Calculated properties

Ba2Nb2O7 (space group C2/m) by DFT (r2SCAN) → elastic constant C44 25.4 GPa, elastic constant C55 29.7 GPa, elastic constant C66 18.3 GPa, elastic constant C15 -10.7 GPa, elastic constant C25 19.2 GPa, elastic constant C35 5.8 GPa
Al2Co3Nb (space group P4/mmm, no. 123), pressurized to 20 GPa by DFT (PBEsol) → frequency of the lowest Γ-point optical mode (negative values denote imaginary frequencies) 154.0 cm-1
TiBi2O5 (space group Cmc21, no. 36) by G0W0 with spin-orbit coupling → calculated energy gap 4.0 eV
tetragonal cesium tin bromide by hybrid DFT (HSE06) → calculated energy gap 0.9 eV
TcMgLa2O6 (space group C2/m, no. 12) by DFT (r2SCAN) → maximum sphere-projected spin moment 1.65 μB
La2AgAu3Si4 (space group P-4m2) by DFT (r2SCAN) → bulk modulus B0 111 GPa
HfCrAgSe4 (space group Imma, no. 74) by DFT (r2SCAN) → net magnetization 0.0 μ_B/atom
ZnPtF6 (space group P-31c) by DFT (r2SCAN) → formation energy per atom -2.0 eV/atom
rhombohedral Fe2O3 (10-11) covered by tetragonal MnF2 (100) by r²SCAN+rVV10 with HSE06 band edges → valence-band offset (MnF2 minus Fe2O3) 0.0150 eV, conduction-band offset (MnF2 minus Fe2O3) 1.39 eV
Ru2Y5Sb (space group I4/mcm, no. 140) by DFT (r2SCAN) → ωp 2.31 eV, vF,rms 2.47 ×10⁵ m/s, ρ·λ 25.1 ×10⁻¹⁶ Ω m², lowest free-carrier plasma energy 2.14 eV, largest principal plasma frequency 2.61 eV, ρ0λ along the best axis 19.6 ×10⁻¹⁶ Ω m²
ruthenium tetroxide (space group C2/c, no. 15), non-spin-polarized by DFT (r2SCAN) → volumetric mass density 3.50 g/cm^3, cohesive energy 4.21 eV/atom; vs expt.: RuO4 (monoclinic, C2/c): density 3.29 g/cm³ (relative density)
ordered Hg0.5Cd0.5C2N2S2 (space group I-4, no. 82), +1.5% uniaxial strain parallel to [100] by DFT (r2SCAN) → static εr 7
bismuth copper oxysulfide (space group P4/nmm, no. 129) by r²SCAN + spin-orbit coupling (remark: The undoped crystal's own electrons and holes change the coefficient by 10 μV/K or more up to 10¹⁹ per cm³ at 600 K and up to 10²⁰ at 900 K, and the second set's often at heavier doping and lower temperature too. Those values, of which some even have their sign reversed, hang on the gap, and on giving electrons and holes the same relaxation time. r2SCAN usually makes a gap too narrow. HSE06 gives these bands a gap of 0.97 eV) → undoped electrical conductivity over relaxation time along the a axis at 300 K 0.0028 ×10¹⁸ per Ω m s, undoped electrical conductivity over relaxation time along the a axis at 600 K 0.29 ×10¹⁸ per Ω m s, undoped electrical conductivity over relaxation time along the a axis at 900 K 1.7 ×10¹⁸ per Ω m s, conductivity-to-relaxation-time ratio (undoped, c direction, 300 K) 0.0017 ×10¹⁸ per Ω m s, conductivity-to-relaxation-time ratio (undoped, c direction, 600 K) 0.14 ×10¹⁸ per Ω m s, conductivity-to-relaxation-time ratio (undoped, c direction, 900 K) 0.62 ×10¹⁸ per Ω m s
cubic PbS (110) covered by tetragonal AlInAs2 (100) [zincblende (110)], coincidence cell 2 by r²SCAN+rVV10 with HSE06 band edges → valence-band offset (AlInAs2 minus PbS) 0.155 eV, conduction-band offset (AlInAs2 minus PbS) 1.11 eV
CsRb2TlCl6 (space group R3) by DFT (r2SCAN) → frequency of the lowest Γ-point optical mode (negative values denote imaginary frequencies) 38.88 cm-1, mean high-frequency relative permittivity 2.535, isotropically averaged refractive index n(λ → ∞) 1.592, linear birefringence (e-ray index minus o-ray index) -0.007
La6GaSb2 (space group P-62m), (10-10) surface, 14.7 Å film by DFT (r2SCAN) → N(E) within ~0.2 eV of EF 1.347 states/eV per atom